DFT results

| Compound | Space group | Functional | Lead of the best altermagnetic order over the best other [meV per magnetic atom] |
|---|---|---|---|
| monoclinic Sc3MoN4 | C2, no. 5 | r²SCAN | -18.2 |